According to RPA+ on HSE06's orbitals, Cu migration by the interstitial mechanism in Y3Al5O12 (garnet, charge +1) (remark: this method missed its lab check) has a migration barrier (in all three dimensions) of 0.46 eV.
At the r2SCAN meta-GGA level, diffusion of interstitial H in germanium (-1 charge state) shows a migration barrier (in all three dimensions) of 0.60 eV.
At the r2SCAN on a learned potential's paths level, diffusion of interstitial Si in β-molybdenum disilicide (path: the easiest) shows a migration barrier of 0.76 eV.
At the HSE06 hybrid DFT level, diffusion of interstitial F in tungsten disulfide (bulk 2H, -1 charge state) (remark: r2SCAN's barrier changed by -0.12 eV from the smaller supercell to the larger, so it may not be converged in the cell's size; this method missed its lab check) shows a migration barrier (within the (0 0 1) plane) of 1.27 eV.
According to RPA+ on r2SCAN's orbitals, Ga-vacancy-assisted migration of Ga-site Ge in gallium phosphide (-2 charge state) (remark: this method missed its lab check) has a migration barrier (in all three dimensions) of 2.37 eV.
According to RPA+ on r2SCAN's orbitals, diffusion of interstitial Ni in aluminum nitride (+2 charge state, unpaired electrons: 2) (remark: this method missed its lab check) has a migration barrier (within the (0 0 1) plane) of 1.97 eV.
At the HSE06 hybrid DFT level, Cu migration by the interstitial mechanism in SnO2 (rutile, charge +2, unpaired electrons: 1) (remark: this method missed its lab check) shows a migration barrier (along [0 0 1]) of 0.29 eV.
According to CCSD(T) embedded in RPA+, diffusion of interstitial Ag in indium phosphide (+1 charge state) (remark: The region's orbitals weren't clearly set apart from the rest in both structures, so the two regions may not be alike) has a migration barrier (in all three dimensions) of 0.49 eV.
At the r2SCAN on a learned potential's paths level, Sr vacancy diffusion in rhombohedral Sr₃IrO₆ [R3̄, no. 148] (ion charge: 2, path: the easiest) shows a migration barrier of 1.16 eV.
According to r2SCAN meta-GGA, diffusion of interstitial Al in boron nitride (hexagonal, +1 charge state) (remark: this method missed its lab check) has a migration barrier (within the (0 0 1) plane) of 0.17 eV.
At the HSE06 on a learned potential's paths level, diffusion of interstitial Se in cubic cadmium selenide [F4̄3m, no. 216] (path: the easiest) shows a migration barrier of 0.24 eV.
According to r2SCAN meta-GGA, diffusion of interstitial H in cubic boron arsenide [F4̄3m, no. 216] (zinc-blende, +1 charge state) has a migration barrier (in all three dimensions) of 0.76 eV.
At the r2SCAN meta-GGA level, diffusion of interstitial Cu in tungsten diselenide (bulk 2H, +1 charge state) (remark: this method missed its lab check) shows a migration barrier (within the (0 0 1) plane) of 0.52 eV.
At the r2SCAN meta-GGA level, B migration by the interstitial mechanism in Ir [Fm-3m] (fcc) shows a migration barrier (in all three dimensions) of 2.36 eV.
At the r2SCAN on a learned potential's paths level, diffusion of interstitial Cd in cadmium germanium phosphide chalcopyrite (ion charge: 2, path: the easiest) shows a migration barrier of 0.22 eV.
According to CCSD(T) embedded in RPA+, Fe migration by the interstitial mechanism in In2O3 (bixbyite, charge +3, unpaired electrons: 5) (remark: this method missed its lab check) has a migration barrier (in all three dimensions) of 1.22 eV.